At the r2SCAN+rVV10 level, monoclinic Al2CaO4 in P2_1/m shows a unit cell volume of 143.2 Å³ and a number of atoms in the cell of 14.
According to GAM, hexagonal Ni7Sn in P-6m2 (remark: doubtful) has a unit cell volume of 96.73 Å³ and a number of atoms in the cell of 8.
At the r2SCAN level, D022 NbPd3 shows a unit cell volume of 122.1 Å³ and a number of atoms in the cell of 8.
According to r2SCAN, monoclinic BaS3Te in P2_1/m has a unit cell volume of 296.9 Å³ and a number of formula units Z of 2.
According to HSE06, monoclinic BaCdLaSrTe4 in P2/m has a unit cell volume of 288.6 Å³, a number of atoms in the cell of 8 and a volume per atom of 36.07 Å³.
At the r2SCAN level, rutile GeO2 shows a unit cell volume (6 atoms) of 55.84 Å³.
At the r2SCAN+rVV10 level, rhombohedral BaIPSr in R3m shows a unit cell volume (hexagonal axes) of 443.0 Å³, a number of atoms in the cell of 12 and a volume per atom of 36.92 Å³.
According to HSE06, TiIrBi in F-43m has a unit cell volume of 242.5 Å³ and a number of formula units Z of 4.
According to PET-OMAD-S (machine-learned potential), orthorhombic Br3CsCu2 in Cmcm has a unit cell volume (Z = 4) of 696.3 Å³.
At the PBEsol level, cubic IrRe3 in Pm-3m shows a unit cell volume (Z = 1) of 57.46 Å³.
At the rSCAN level, CsIrTe2 in P63/mmc shows a unit cell volume (Z = 2) of 246.7 Å³.
At the r2SCAN+D3(BJ) level, monoclinic CSe2 in C2/c shows a unit cell volume of 354.1 Å³ and a number of formula units Z of 4.
At the r2SCAN level, rhombohedral C4NTi5 in R-3m shows a unit cell volume (hexagonal axes) of 300.0 Å³ and a number of formula units Z of 3.
According to r2SCAN, rhombohedral CoGe2Sr in R-3m has a unit cell volume (hexagonal axes) of 241.4 Å³ and a number of atoms in the cell of 12.
At the r2SCAN level, monoclinic I8LiRb3 in Cm shows a unit cell volume of 1192 Å³, a number of formula units Z of 2 and a volume per atom of 49.66 Å³.
At the r2SCAN level, monoclinic As2FeV in P2_1/m shows a unit cell volume (8 atoms) of 122.0 Å³ and a volume per atom of 15.25 Å³.
At the r2SCAN level, rhombohedral CoCrO6Y2 in R-3 (remark: doubtful) shows a unit cell volume (hexagonal axes) of 328.2 Å³ and a number of formula units Z of 3.
At the r2SCAN level, BaCa3Te4 in Cmmm shows a unit cell volume of 567.4 Å³ and a number of formula units Z of 2.
According to PBEsol, rhombohedral N8SiZr5 in R-3m has a unit cell volume (hexagonal axes, Z = 3) of 527.4 Å³.
At the HSE06 level, Mg3MoN4 in I-43m shows a unit cell volume of 641.3 Å³ and a number of formula units Z of 8.
At the SG4 level, bcc Ag shows a unit cell volume (2 atoms) of 33.56 Å³.
According to HSEsol, trigonal CdMgS2 in P3m1 has a unit cell volume of 93.89 Å³, a number of atoms in the cell of 4 and a volume per atom of 23.47 Å³.
According to r2SCAN+rVV10, monoclinic Cu2O6SeTi in C2/c has a unit cell volume (80 atoms) of 986.4 Å³.
According to r2SCAN, orthorhombic H2InRb in Cmcm has a unit cell volume of 381.0 Å³ and a number of formula units Z of 4.